First-principles data

Calculations on Ca2RuRh3Si4 (P-4m2) with DFT-r2SCAN yield an interband ε2 (3 eV) of 11 and an interband ε2 (5 eV) of 5.7.